Simulation summary

[r²SCAN+rVV10] AgS4Tl2V (C2/c): calculated E_g^dir (with SOC) = 1.39 eV
[r²SCAN+rVV10] anti-PbCl2-type Rb2Te: calculated E_g^dir (with SOC) = 2.11 eV
[r²SCAN+rVV10] Ba2SrTe3 (Immm): calculated E_g^dir (with SOC) = 2.14 eV
[DFT (r2SCAN)] HfPN3 (C2/c): calculated E_g^dir (with SOC) = 3.18 eV
[DFT (r2SCAN)] O11Ta2W2 (C2): calculated E_g^dir (with SOC) = 2.57 eV